r²SCAN+rVV10 with HSE06 band edges run on C11H10O3 (space group P2_1), nitrogen at the oxygen position, 2a site (0.21, 1.0, 0.91), in equilibrium with the host's decomposition products finished: ΔH_f (E_F = E_VBM + E_g/2) = 2.03 eV
r2SCAN run on MgAgAl (space group Amm2) finished: spectral width of the indefinite-permittivity range = 0.00 eV, mean imaginary part of the interband dielectric function from 800 to 2500 nm = 77
r²SCAN+rVV10 run on NaAg2PSe4 (space group I-42m) finished: Ag 4d PDOS per atom integrated over occupied states = 9.8, Ag 4d-band center vs. VBM (occupied states) = -3.93 eV, P 3p PDOS per atom integrated over occupied states = 3.0, Se 4p PDOS per atom integrated over occupied states = 4.6, Se 4p-band center vs. VBM (occupied states) = -3.33 eV
r²SCAN+rVV10 run on Na2SiSe4 (space group C2/m) finished: mean Na Bader volume = 10.8 Å3, mean Si Bader volume = 7.8 Å3, mean Se Bader volume = 38.6 Å3
r2SCAN run on Sr2Pt8As (space group Amm2) finished: heat of formation = -0.71 eV/atom
r²SCAN + spin-orbit coupling run on MgTa2S4 (space group Imm2) (remark: The undoped crystal's own electrons and holes change the coefficient by 10 μV/K or more up to 10¹⁸ per cm³ at 300 K, up to 10¹⁹ at 600 K and up to 10²⁰ at 900 K, and the second set's often at heavier doping and lower temperature too. Those values, of which some even have their sign reversed, hang on the gap, and on giving electrons and holes the same relaxation time. r2SCAN usually makes a gap too narrow. HSE06 gives these bands a gap of 0.48 eV) finished: intrinsic c-axis thermopower at room temperature = -178 μV K⁻¹, intrinsic c-axis thermopower at 600 K = -118 μV K⁻¹, intrinsic c-axis thermopower at 900 K = -73 μV K⁻¹
HSE06+D3 run on Sn5Te6 (space group R-3m) finished: ρ = 6.85 g/cc, signed distance to the hull of all other phases (positive above) = 3 meV/atom
r2SCAN run on Cs4CaNp3O12 (space group Im-3m) finished: effective mass of electrons = 3.40 m₀